MoHg₂F₅ (space group C2/m) by r²SCAN+U -> net magnetic moment μ 0.0 Bohr magnetons per atom
In₃Pt₄CaSr₂ (space group P4̄m2) by r2SCAN -> absolute value of the nuclear quadrupole coupling constant of calcium 2.45 MHz, highest ν_NQR(Ca) 0.525 MHz